Calculated properties

Q: What does r²SCAN give for K2HfO3 (potassium hafnium oxide) in Cmcm?
A: The volume of the conventional unit cell is 425.0 Å³ and the number of atoms in the cell is 24.

Task: estimate the PET-MAD-S 1.6 (machine-learned potential) result for Ti3Si2Ge4 in C2.
Answer: volume of the conventional unit cell 272.7 Å³, number of atoms in the cell 18 and volume per atom 15.15 Å³

Q: What does PET-MAD-S 1.6 (machine-learned potential) give for Sr2MgWO6 (strontium magnesium tungsten oxide) in P4/mbm?
A: The volume of the conventional unit cell is 253.5 Å³, the number of formula units Z is 2 and the volume per atom is 12.68 Å³.

Task: estimate the r2SCAN+rVV10 result for GeSe2 in R-3m.
Answer: volume of the conventional unit cell (hexagonal axes) 618.8 Å³ and number of atoms in the cell 27

Q: What does HSE give for Cd4MgS3TeSe in Cm?
A: The volume of the conventional unit cell (20 atoms) is 550.0 Å³.

Q: What does r2SCAN+rVV10 give for Sc2SiSe in I41/amd?
A: The volume of the conventional unit cell (16 atoms) is 325.8 Å³.

Q: What does MACE-MPA-0 (machine-learned potential) give for intermetallic AlRuGa in Cmcm?
A: The volume of the conventional unit cell is 169.2 Å³, the number of formula units Z is 4 and the volume per atom is 14.10 Å³.

Q: What does r2SCAN+rVV10 give for SrZnO2 (strontium zinc oxide) in Pnma?
A: The volume of the conventional unit cell is 217.1 Å³ and the number of formula units Z is 4.

Q: What does r2SCAN+rVV10 give for TlIO3 in R3m?
A: The volume of the conventional unit cell (hexagonal axes) is 266.7 Å³, the number of atoms in the cell is 15 and the volume per atom is 17.78 Å³.

Task: estimate the LDA result for CoFe in Pm-3m.
Answer: volume of the conventional unit cell (Z = 1) 21.09 Å³

Task: estimate the r²SCAN result for intermetallic YNiGa2Al2 in Cmcm.
Answer: volume of the conventional unit cell 407.0 Å³ and number of atoms in the cell 24

Q: What does PET-MAD-S 1.6+D3(BJ) (machine-learned potential) give for Cd4HgTe5 in Imm2?
A: The volume of the conventional unit cell is 691.4 Å³, the number of formula units Z is 2 and the volume per atom is 34.57 Å³.

Task: estimate the r2SCAN+rVV10 result for KYSe2 (potassium yttrium selenide) in R-3m.
Answer: volume of the conventional unit cell (hexagonal axes, Z = 3) 342.5 Å³

Q: What does r²SCAN give for NbPt12Ga3 in P4/mmm?
A: The volume of the conventional unit cell is 242.2 Å³ and the number of formula units Z is 1.

Q: What does SevenNet-0 (machine-learned potential) give for intermetallic PtNi2Cu3 in P-6m2?
A: The volume of the conventional unit cell (Z = 1) is 73.67 Å³.

Q: What does r²SCAN give for Li2Tl2IrO6 (lithium thallium iridium oxide) in C2/m?
A: The volume of the conventional unit cell (22 atoms) is 286.0 Å³ and the volume per atom is 13.00 Å³.

Task: estimate the r²SCAN result for MgNi2H3 (magnesium nickel hydride) in Cmce.
Answer: volume of the conventional unit cell 181.4 Å³ and number of formula units Z 4

Q: What does AM05 give for intermetallic SrCaCd in P4/nmm?
A: The volume of the conventional unit cell is 219.1 Å³ and the number of atoms in the cell is 6.

Q: What does r²SCAN give for Mn3AsS2 in Cmcm?
A: The volume of the conventional unit cell is 414.2 Å³, the number of atoms in the cell is 24 and the volume per atom is 17.26 Å³.

Task: estimate the GGA-PBEsol result for intermetallic Ta3Ru in Pm-3n.
Answer: volume of the conventional unit cell 133.3 Å³ and number of atoms in the cell 8

Q: What does r²SCAN give for In2Ga3AlAs6 in Cm?
A: The volume of the conventional unit cell is 589.2 Å³, the number of atoms in the cell is 24 and the volume per atom is 24.55 Å³.

Task: estimate the r2SCAN+U result for FeAsO3 in C2/m.
Answer: volume of the conventional unit cell 358.4 Å³ and number of atoms in the cell 20

Task: estimate the GGA-PBE result for K2ZrSe3 (potassium zirconium selenide) in C2/c.
Answer: volume of the conventional unit cell 801.8 Å³ and number of formula units Z 4

Task: estimate the r²SCAN result for intermetallic Sr2Ni4Mg3Zn3 in P6/mmm.
Answer: volume of the conventional unit cell (12 atoms) 221.6 Å³

Task: estimate the GGA-PBEsol result for orthorhombic ZnCl2.
Answer: volume of the conventional unit cell 298.7 Å³ and number of formula units Z 4

Task: estimate the GGA-PBEsol result for Sc3Hf2NbN6 in C2/m.
Answer: volume of the conventional unit cell (Z = 2) 265.4 Å³ and volume per atom 11.06 Å³

Q: What does OFR2 give for Y2Si (yttrium silicide) in Cmcm?
A: The volume of the conventional unit cell (Z = 4) is 305.4 Å³ and the volume per atom is 25.45 Å³.

Task: estimate the r²SCAN result for Ca3Mg4Si4 (calcium magnesium silicide) in Immm.
Answer: volume of the conventional unit cell 481.6 Å³ and number of atoms in the cell 22

Task: estimate the r²SCAN result for KSrRhF6 in P312.
Answer: volume of the conventional unit cell (9 atoms) 149.2 Å³ and volume per atom 16.58 Å³

Q: What does rVV10 give for In2As2STe5 in R3m?
A: The volume of the conventional unit cell (hexagonal axes) is 878.3 Å³, the number of formula units Z is 3 and the volume per atom is 29.28 Å³.

Q: What does GGA-PBEsol give for δ3-MoN?
A: The volume of the conventional unit cell is 157.4 Å³ and the number of formula units Z is 8.

Task: estimate the GGA-PBEsol result for ScZr2Mg in I-4m2.
Answer: volume of the conventional unit cell 174.8 Å³ and number of atoms in the cell 8